We ran r2SCAN+rVV10 on BeCN2 [Cm] and found that its unit cell volume is 145.8 Å³, its number of formula units Z is 4 and its volume per atom is 9.110 Å³. We ran DFT (LDA) on antiperovskite MnFe3N and found that its unit cell volume (Z = 1) is 51.40 Å³ and its volume per atom is 10.28 Å³. We ran hybrid DFT (HSE06) on PuRh3 [Pm-3m] (remark: doubtful: the cells may be in different spin or electronic states, so their differences needn't come from the stated change) and found that its unit cell volume (Z = 1) is 62.75 Å³ and its volume per atom is 15.69 Å³. We ran hybrid DFT (HSE06) on Ba3ZrNb2O9 [P63/mmc] and found that its unit cell volume (30 atoms) is 434.4 Å³ and its volume per atom is 14.48 Å³. We ran RPBE on BaNd2Ti3O10 [P21/m] and found that its unit cell volume (64 atoms) is 882.6 Å³. When Li2Te [P63/mmc] is calculated with SG4, the unit cell volume is 133.9 Å³ and the number of formula units Z is 2. We ran BLYP on bcc Fe [Im-3m] and found that its unit cell volume is 24.36 Å³ and its number of atoms in the cell is 2. We ran GFN1-xTB (tight binding) on In2PAs [Ama2] and found that its unit cell volume is 871.8 Å³, its number of formula units Z is 8 and its volume per atom is 27.24 Å³. We ran DFT (r2SCAN) on Ta2Ga [I4/mmm] and found that its unit cell volume (Z = 2) is 102.1 Å³ and its volume per atom is 17.01 Å³. We ran DFT (r2SCAN) on TiMoGe [P4/nmm] and found that its unit cell volume is 95.82 Å³ and its number of formula units Z is 2. When Ba2CuAs3 [Fmmm] is calculated with r2SCAN+rVV10, the unit cell volume is 1291 Å³, the number of atoms in the cell is 48 and the volume per atom is 26.89 Å³. When Ca3Hf5Zr2N10 [C2/m] is calculated with DFT (r2SCAN), the unit cell volume (40 atoms) is 494.8 Å³. When Li8SnO6 [R-3] is calculated with DFT (r2SCAN), the unit cell volume (hexagonal axes, 45 atoms) is 390.6 Å³. When MoSTe [Imma] is calculated with DFT (r2SCAN), the unit cell volume (Z = 4) is 248.2 Å³. We ran DFT-PBEsol on Li3Al2GaS6 [Cm] and found that its unit cell volume (24 atoms) is 417.7 Å³ and its volume per atom is 17.41 Å³. When CrSI [Pmmn] is calculated with r2SCAN+rVV10, the unit cell volume (6 atoms) is 153.7 Å³. When GeS2 (germanium(IV) sulfide) [P42/nmc] is calculated with r2SCAN+D3(BJ), the unit cell volume (6 atoms) is 133.1 Å³. When WNi3P5 [Imm2] is calculated with r2SCAN+rVV10, the unit cell volume (Z = 2) is 247.1 Å³. We ran DFT (r2SCAN) on LaIr2GaSi [P4/nmm] and found that its unit cell volume is 181.2 Å³ and its number of atoms in the cell is 10. When Ag12In3Sn [P4/mmm] is calculated with DFT (r2SCAN), the unit cell volume (Z = 1) is 295.7 Å³. We ran PET-OMat-S (machine-learned potential) on CaRhBi [Pnma] and found that its unit cell volume is 284.6 Å³ and its number of atoms in the cell is 12. We ran DFT-PBE on CuBiO2 [R-3m] and found that its unit cell volume (hexagonal axes, Z = 3) is 163.4 Å³ and its volume per atom is 13.62 Å³. When KFe2Te2 [Cmmm] is calculated with DFT (r2SCAN), the unit cell volume (20 atoms) is 527.0 Å³. When NiMnAc2O6 [I4/m] is calculated with r2SCAN+U, the unit cell volume is 243.0 Å³ and the number of atoms in the cell is 20. We ran DFT (r2SCAN) on AlTiN2 [P4/mmm] and found that its unit cell volume is 36.04 Å³ and its number of atoms in the cell is 4. We ran r2SCAN0 on FeOCl [Pmmn] and found that its unit cell volume (6 atoms) is 101.7 Å³. When In3TaSe4 [I-43m] is calculated with r2SCAN+rVV10, the unit cell volume (16 atoms) is 472.6 Å³. We ran DFT-PBEsol on In2Ga3P4As [Imm2] and found that its unit cell volume is 451.2 Å³, its number of formula units Z is 2 and its volume per atom is 22.56 Å³. We ran PET-OMat-S+D3(BJ) (machine-learned potential) on YAlSe3 [P63/mmc] and found that its unit cell volume is 251.5 Å³ and its number of atoms in the cell is 10. When KLu2NbO6 [R3] is calculated with AM05, the unit cell volume (hexagonal axes) is 420.9 Å³ and the number of atoms in the cell is 30. When LiLaSnP2 [Pmmm] is calculated with DFT-PBE, the unit cell volume is 106.7 Å³ and the number of formula units Z is 1. When Ge3Se4 [C2/m] is calculated with MACE-MPA-0 (machine-learned potential), the unit cell volume (Z = 2) is 331.7 Å³.